Simulation summary

Ta$_{3}$Mo$_{5}$ (space group No. 44) by BEEF-vdW -> volume of the unit cell 266.8 Å³, number of formula units Z 2
Ti$_{3}$Ru (space group No. 123) by r2SCAN -> volume of the unit cell (4 atoms) 63.27 Å³
Ba$_{3}$SrTa$_{2}$O$_{9}$ (space group No. 164) by TM -> volume of the unit cell (Z = 1) 233.7 Å³
ZrNbMoP$_{3}$ (space group No. 146) by r2SCAN+SOC -> volume of the unit cell (hexagonal axes) 293.1 Å³, number of formula units Z 3